We ran G₀W₀@r2SCAN on crednerite CuMnO₂ (start: r²SCAN) and found that its G0W0 quasiparticle band gap (r2SCAN starting point) is 1.61 eV, its spin-conserving Eg^dir (G0W0/r²SCAN) is 1.83 eV, its energy separation between spin-up and spin-down conduction band edges from one-shot GW on r2SCAN is 0.00 eV and its VBM spin splitting from G0W0 with an r2SCAN starting point is 0.00 eV.

When Ni₃Sn(PO₄)₄ (space group Pm, No. 6) is calculated with r2SCAN, the energy above the hull (EAH) is 72 meV per atom, the atomization energy per atom is 5.06 eV atom⁻¹, the density ρ is 4.27 g/cc and the DFT+SOC formation energy is -1.887 eV atom⁻¹.

We ran HSE06+SOC on electrons in MgSiP2 (space group Pna21) and found that its S at carrier concentration 1e+18 cm⁻³ and T = 600 K is -690 μV/K, its S at carrier concentration 1e+19 cm⁻³ and T = 600 K is -492 μV/K, its S at carrier concentration 1e+20 cm⁻³ and T = 600 K is -297 μV/K and its S at carrier concentration 1e+21 cm⁻³ and T = 600 K is -117 μV/K.

We ran PET-OMat-S (machine-learned potential) on BaLa (space group P-6m2) and found that its elastic tensor component C44 is 6.22 GPa, its Voigt-Reuss-Hill Poisson ratio ν_VRH is 0.326, its polycrystalline longitudinal sound velocity is 2.190 km s⁻¹, its transverse acoustic velocity vT in polycrystalline form is 1.112 km s⁻¹ and its θD from the mean sound velocity is 102.7 K.

When LuNiGa2 (space group Cmcm) is calculated with r2SCAN, the reflectivity (450 nm) is 47 %, the reflectivity (550 nm) is 55 %, the reflectivity (633 nm) is 60 % and the reflectivity (650 nm) is 60 %.

When Na6LiAl3Ge2O12 (space group Pc) is calculated with derived from HSE06, and from the study of self-trapping (r2SCAN, with the carrier's self-interaction removed), with any spin-orbit correction, the theoretical separation of the self-trapped hole level from the CBM (any SOC correction included in the gap) is 2.61 eV.

When Lu₃PtAl₃Si₂ (space group P6̄2m, No. 189) is calculated with r2SCAN, the lutetium electric field gradient (Vzz) is 4.31 ×10²¹ V/m², the size of the Lu NMR quadrupolar coupling CQ is 364 MHz, the highest nuclear quadrupole resonance frequency of lutetium is 77.7 MHz, the aluminum electric field gradient (Vzz) is -1.58 ×10²¹ V/m² and the η of the EFG at Al is 0.39.

We ran r2SCAN on the (100) surface plane of Ti₅VC₄ (space group C2/m, No. 12) and found that its workfunction is 3.49 eV.

When TlCdAsTe₃ (space group P2₁/m, No. 11) is calculated with r2SCAN+rVV10, the thallium electric field gradient (Vzz) is 5.90 ×10²¹ V/m², the η of the EFG at Tl is 0.21, the cadmium electric field gradient (Vzz) is -2.87 ×10²¹ V/m², the η of the EFG at Cd is 0.62, the arsenic electric field gradient (Vzz) is -6.27 ×10²¹ V/m² and the η of the EFG at As is 0.62.

When Li₂Fe₂Si₄O₁₁ (space group P1̄, No. 2) is calculated with PBEsol+DMFT at 600 K, the magnetic-ion contribution to the states at the poorer edge of that gap is 71 %.

We ran HSE06 on the (10-12) surface of BaCu2GeS4 (space group P3121) (ending in CuS2 over Ge, from the bulk band edges) and found that its surface electron affinity (EA) is 3.09 eV.

We ran r2SCAN on K3Al2(AsO4)3 (space group Pna21) and found that its formation energy is -2.11 eV atom⁻¹.

We ran r2SCAN on MnPd₉Ag₂ (space group P4/mmm, No. 123) and found that its normalized volume derivative of the magnetic moment, (V/M)(dM/dV) is 1.24 and its bulk modulus is 160 GPa.

We ran r2SCAN+U on the (001) surface plane of Ba₂NiF₆ (space group I4/mmm, No. 139) (terminated by half a layer of Ba, with 2 F beneath, from the bulk band edges) and found that its surface electron affinity (EA) is -1.15 eV.

We ran r2SCAN+rVV10 on Pb₂HgCrO₆ (space group P1̄, No. 2) and found that its valence-band density-of-states effective mass is 3.0 m0, its effective density of states at the valence band edge at 300 K is 1.3e+20 cm^-3 and its energy separation between the two highest valence bands is 0.11 eV.

When Pnma SrHfO3(001) on P42/mnm MnF2(100) is calculated with r2SCAN+rVV10, the W_sep is 1.87 J/m^2, the smallest cross-interface atomic separation is 1.96 Å and the dipole-induced potential shift at the interface is -1.43 eV.

When ZnTi₆N₄ (space group Cmcm, No. 63) is calculated with r2SCAN, the formation energy is -1.53 eV atom⁻¹.

When C₄₀H₃₂N₂O₂ (space group C2, No. 5) is calculated with r2SCAN+rVV10 shifted to the HSE06 gap, the photon energy hν at the 1 per micron onset of direct absorption is 2.90 eV, the theoretical absorption threshold measured from the band-gap energy is 0.04 eV, the photon energy hν at the 10 per micron onset of direct absorption is 3.83 eV, the direct absorption coefficient at 589 nm is 0.00 per μm and the ideal solar conversion efficiency of a 0.5 micron thick PV cell without phonon-assisted absorption is 2.8 %.

We ran r2SCAN+rVV10 shifted to the HSE06 gap on BaAg6Te4 (space group Cm) and found that its theoretical absorption threshold measured from the band-gap energy is 0.11 eV, its photon energy hν at the 10 per micron onset of direct absorption is 2.04 eV, its direct absorption coefficient at 589 nm is 12 per μm and its ideal solar conversion efficiency of a 0.5 micron thick PV cell without phonon-assisted absorption is 18.8 %.

We ran r2SCAN on Na₂TiGeO₅ (space group P4/nmm, No. 129) and found that its modulus of elasticity in shear is 48.5 GPa, its Young's modulus is 124 GPa, its Poisson's ratio (μ) is 0.28, its density ρ is 3.61 g/cc, its bulk modulus is 90.6 GPa and its universal anisotropy index A^U is 0.24. In experiments on Na2TiGeO5 (P4/nmm), the density is 3.56 g/cm³ (single crystal, X-ray density, X-ray diffraction).

We ran r2SCAN on the (100) surface plane of Mo₉NiSi₆ (space group I4̄2m, No. 121) (spin-paired calculation) and found that its workfunction is 4.03 eV.

We ran r2SCAN with HSE06 band edges on a Te-on-In antisite in indium tellurate (In₂TeO₆) (space group P321, No. 150) (defect at 3f (0.71, 0, 0.5), synthesis conditions under which it forms most readily) (remark: further charges may be stable) and found that its defect formation enthalpy with the Fermi energy at midgap is -0.96 eV.

When C₁₃H₂₁Cl₂FN₂Pd (space group P1̄, No. 2) is calculated with r2SCAN+rVV10, the density-of-states mass of conduction electrons is 7.5 m0, the effective density of states for electrons at T = 300 K is 5.2e+20 cm^-3, the ΔE to next CB is 0.01 eV, the effective mass of a hole (m*h) is 8.0 m0, the valence-band density-of-states effective mass is 7.3 m0 and the effective density of states at the valence band edge at 300 K is 4.9e+20 cm^-3.

We ran r2SCAN on HfMn₂Ge₂ (space group I4/mmm, No. 139) and found that its interband ε2 at 0.5 eV is 48, its interband ε2 at 0.75 eV is 36, its interband ε2 at 1 eV is 25, its interband ε2 at 1.25 eV is 23, its interband ε2 at 1.5 eV is 21 and its interband ε2 at 2 eV is 18.

We ran TM on MgAg₂GeS₄ (space group I4̄2m, No. 121) and found that its hole eff. mass (directional harmonic avg.) is 0.491 m0.

We ran r2SCAN+rVV10 on C₁₅H₁₇NO₂ (space group P1̄, No. 2) and found that its CBM effective mass is 13.00 m0.

When Sr2AuAs (space group Fm-3m) is calculated with HSE06, the theoretical direct band gap is 1.051 eV.

When Sc₉Al₃O₂ (space group P3̄m1, No. 164) is calculated with r2SCAN, the number of electrons per f.u. not assigned to any atom is 0.61.

When CsNa(ClO₄)₂ (space group R3̄m, No. 166) is calculated with HSE06, the theoretical Eg^dir is 7.83 eV and the bandgap calculated with spin–orbit coupling (SOC) is 7.83 eV.

When β-strontium disilicide (space group I4₁/amd, No. 141) is calculated with r2SCAN+SOC (remark: The undoped crystal's own electrons and holes change the coefficient by 10 μV/K or more up to 10²¹ per cm³ at 300 K, up to 10²¹ at 600 K and up to 10²¹ at 900 K, and the second set's often at heavier doping and lower temperature too. Those values, of which some even have their sign reversed, hang on the overlap, and on giving electrons and holes the same relaxation time. r2SCAN can close a real gap. HSE06 gives these bands no gap), the relaxation-time-normalized electrical conductivity of the undoped crystal parallel to the a axis at 300 K is 320 ×10¹⁸ per Ω m s, the relaxation-time-normalized electrical conductivity of the undoped crystal parallel to the a axis at 600 K is 320 ×10¹⁸ per Ω m s, the relaxation-time-normalized electrical conductivity of the undoped crystal parallel to the a axis at 900 K is 330 ×10¹⁸ per Ω m s, the c-axis electrical conductivity per relaxation time σ/τ of the undoped material at 300 K is 170 ×10¹⁸ per Ω m s, the c-axis electrical conductivity per relaxation time σ/τ of the undoped material at 600 K is 170 ×10¹⁸ per Ω m s and the c-axis electrical conductivity per relaxation time σ/τ of the undoped material at 900 K is 170 ×10¹⁸ per Ω m s.

We ran r2SCAN, against HSE06's band edges on a Mn interstitial in Y₃BiO₆ (space group R3̄, No. 148) and found that its donor depth below Ec is 2.23 eV and its deepest defect level measured from the nearest band edge is 1.61 eV.

We ran r2SCAN+U on Cs₃Li₂CeBr₈ (space group P3̄m1, No. 164) and found that its density-of-states mass of conduction electrons is 19 m0, its effective density of states for electrons at T = 300 K is 2.1e+21 cm^-3, its spacing of the two lowest conduction bands in the spin channel of the CBM is 0.00 eV, its separation between Ec↑ and Ec↓ is 0.86 eV, its valence-band density-of-states effective mass is 17 m0 and its effective density of states at the valence band edge at 300 K is 1.8e+21 cm^-3.